First-principles data

compound; space group; case; theory; remark; result
tetragonal Al2Y5Sb; I4/mcm, no. 140; -; r2SCAN; metallic, and in good metals electrons carry most of the heat; "bulk-to-shear modulus ratio 2.18; P-wave velocity VP 4.44 km/s; transverse acoustic velocity 2.37 km/s; average sound velocity 2.65 km/s; θ_Debye 262 K; minimum lattice thermal conductivity κ_min 0.56 W/mK"
rhombohedral Cr2PbRb2O8; R-3m, no. 166; (01-12) slab, O-terminated, with Rb beneath, from the bulk band edges; r2SCAN; -; CBM depth below vacuum 3.59 eV
YScAlN3; P3m1; +1.6% uniaxial strain along [1-100]; SCAN0; -; computed electronic band gap 2.34 eV
Cs3Sc2H9; R-3c; -; r2SCAN; -; "G 8 GPa; E 21 GPa"
orthorhombic BaSi2O2N2; Pbcn, no. 60; point defect Va_N; r²SCAN with HSE06 band edges; -; "(3+/2+) CTL above the VBM 0.64 eV; (3+/2+) CTL below the CBM 3.80 eV; (2+/+) CTL above the VBM 2.09 eV; (2+/+) CTL below the CBM 2.35 eV; (+/0) CTL above the VBM 3.40 eV; (+/0) CTL below the CBM 1.03 eV"
orthorhombic barium chlorate (Ba(ClO3)2); Fdd2, no. 43; -; r²SCAN + SOC; -; "spin-orbit-induced spin splitting in the valence band 1 meV; spin splitting ΔCB 0.00 meV; spin-splitting parameter α of the conduction band 0.08 eV Å"
InAlTeO6; P-31c; -; r2SCAN; -; mean atomic volume 11.1 Å³/atom
orthorhombic In4Ba5Po4S7; Imm2, no. 44; -; r²SCAN+rVV10; -; "energy above the convex hull 13 meV/atom; cohesive energy Ec 4.14 eV atom⁻¹; mass per unit volume 5.65 g/cm^3; spin-orbit-corrected formation energy per atom -1.457 eV atom⁻¹"
L12 GaFe3; Pm-3m, no. 221; +1.5% uniaxial deformation along [111]; PBEsol+DMFT; -; "maximum long-time d-shell magnetic moment in the paramagnetic phase 1.679 Bohr magnetons; maximum instantaneous local moment of a d shell 2.272 Bohr magnetons"
cubic AlBa2AsO6; Fm-3m, no. 225; -; SevenNet-0 (machine-learned potential); -; "G_Hill 45.91 GPa; Hill-averaged Young's modulus 125.5 GPa; elastic modulus C11 163.5 GPa; elastic modulus C12 153.8 GPa; elastic modulus C44 130.6 GPa; Poisson's ratio νH in the Hill approximation 0.367"
tetragonal ZrTlFr2OF5; I4mm, no. 107; -; r2SCAN; -; "6s orbital population per Tl atom (occupied states) 1.9; thallium 6s band centre (filled states only, valence band top at zero) -2.65 eV; 6p orbital population per Tl atom (occupied states) 0.5; thallium 6p band centre (filled states only, valence band top at zero) -3.74 eV; 4d orbital population per Zr atom (occupied states) 1.7; zirconium 4d band centre (filled states only, valence band top at zero) -3.60 eV"
AlInGa4P4Sb2; C2; -; r2SCAN; -; "harmonic mean of the directional hole effective masses 0.189 m_e; ω_max(Γ) of the simulation cell 403.3 cm^-1; E_mix (ref. InGa2P2Sb and AlGa2P2Sb, both Imm2) -0.116 meV/atom"